Simulation summary

At the HSE06 hybrid DFT level, the (010) monoclinic SnMoF5 surface (C2/c, monoclinic) (terminated by Sn over 2 F, F, 2 F and 2 Mo, from the bulk band edges) shows a surface ionization energy of 5.1 eV.
According to DFT-LDA, the (010) monoclinic CdGePAs surface (Cc, monoclinic) (4.1 Å slab) has a surface ionization energy of 5.6 eV.
According to HSE06 hybrid DFT, the (100) tetragonal ordered Cd0.5Zn0.5S surface (P-4m2, tetragonal) (terminated by ZnS over CdS, from the bulk band edges) has a surface ionization energy of 6.7 eV.
According to r2SCAN meta-GGA, the (011) surface of α-Ca(BH4)2 (Fddd) (ending in B over 3 H, from the bulk band edges) has a surface ionization energy of 8.4 eV.